DFT results

According to DFT (r2SCAN), Zr3BeB5 in Amm2 has a magnetic moment of 0.00 μB per formula unit.

At the r²SCAN+U+rVV10 level, Co(OH)3·H2O in P21 shows a magnetic moment of 0.00 μB per formula unit.

At the DFT (r2SCAN) level, NaAlS2 in I-42d shows a total moment μ_tot of 0.00 μB per formula unit.

According to DFT (LDA), CoPd2Ni in Pmm2 (remark: another spin order may be lower) has a magnetic moment per formula unit of 3.14 μB.

According to DFT (r2SCAN), W7Al in Im-3m (remark: the magnetic order is undecided) has a magnetic moment per formula unit of 0.3 μB.

According to r²SCAN+rVV10, Na2PdSe2 in Immm has a net moment per formula unit of 0.00 μB.

At the r²SCAN+U level, LaMoO4 in C2/c shows a net magnetic moment of 0.00 μB per formula unit.

According to DFT (r2SCAN), TaCo in Pm-3m (remark: not the ground state) has a total spin moment per formula unit of 1.84 μB.

According to DFT (r2SCAN), Ir3PtB in P3m1 has a total spin moment of 0.00 μB/formula unit.

At the vdW-DF-cx level, VWSe2Te2 in P-6m2 (remark: another spin order may be lower) shows a net magnetic moment of 0.94 μB per formula unit.

According to DFT (r2SCAN), ZrBe2C2 in P-3m1 has a total magnetic moment of 0.00 μB/formula unit.

At the r²SCAN+U level, FeAlTiO5 in Cmc21 shows a magnetic moment of 0.00 μB per formula unit.

According to DFT (r2SCAN), Sn13O24 in P42/m has a total magnetic moment of 0.00 μB per formula unit.

At the DFT (r2SCAN) level, Tb2FeNiC2 in P42/mnm (remark: 4f moments left out) shows a net moment per formula unit of 0.00 μB.

At the r²SCAN+rVV10 level, K2Ra2V3F12 in P-3m1 (remark: the magnetic order is undecided) shows a total spin moment of 0.00 μB/formula unit.

At the SCAN level, CrCoAs2 in Pmc21 (remark: another spin order may be lower) shows a total spin moment of 2.09 μB/formula unit.